Calculated properties

formula & space group & theory & remark & volume per atom [Å³/atom] \\
\hline
Au$_2$Ag$_7$Pt$_2$ & #12 & r²SCAN & - & 17.6 \\
Hf$_4$Si$_2$CO & #164 & SevenNet-0 (machine-learned potential) & doubtful: it relaxed to a cell whose proportions differ from the given one's by over 8% & 15.3 \\
Ag$_2$Cu$_3$Sr & #191 & r²SCAN & - & 18.1 \\
Y2TeS & R-3m & r²SCAN+rVV10 & - & 24.8 \\
Ag2Sn3Se4 & C2/m & r²SCAN+rVV10 & - & 24.7 \\
ThSrI$_6$ & #148 & HSE & - & 48.7 \\
VCa$_2$O$_4$ & #227 & r²SCAN+D3(BJ)-ATM & - & 13.1 \\
Mg4AlSn & P4/mmm & r²SCAN & - & 25.1 \\